Calculated properties

With r2SCAN+SOC, we obtain for NaCl-type ErP (remark: The undoped crystal's own electrons and holes change the coefficient by 10 μV/K or more up to 10²⁰ per cm³ at 300 K, up to 10²¹ at 600 K and up to 10²¹ at 900 K, and the second set's often at heavier doping and lower temperature too. Those values, of which some even have their sign reversed, hang on the overlap, and on giving electrons and holes the same relaxation time. r2SCAN can close a real gap. In the DFT code and without spin-orbit coupling, HSE06 gives these bands no gap) a 300 K intrinsic carrier concentration of 3.3e+20 cm⁻³, a 600 K intrinsic carrier concentration of 3.5e+20 cm⁻³ and a 900 K intrinsic carrier concentration of 3.8e+20 cm⁻³.
With r2SCAN+SOC, we obtain for trigonal SrCa₂As₂ (space group P-3m1) a 900 K intrinsic carrier concentration of 2.5e+15 cm⁻³.
With HSE06+SOC, we obtain for Zn2TeS (space group P-4m2) a 900 K intrinsic carrier concentration of 5.5e+14 cm⁻³.
With r2SCAN+SOC, we obtain for tetragonal Rh₂MoO₆ (space group P4₂/mnm) (remark: The undoped crystal's own electrons and holes change the coefficient by 10 μV/K or more up to 10²¹ per cm³ at 300 K, up to 10²¹ at 600 K and up to 10²¹ at 900 K, and the second set's often at heavier doping and lower temperature too. Those values, of which some even have their sign reversed, hang on the overlap, and on giving electrons and holes the same relaxation time. r2SCAN can close a real gap. HSE06 gives these bands a gap of 0.63 eV) a 300 K intrinsic carrier concentration of 7.9e+20 cm⁻³, a 600 K intrinsic carrier concentration of 1.2e+21 cm⁻³ and a 900 K intrinsic carrier concentration of 1.7e+21 cm⁻³.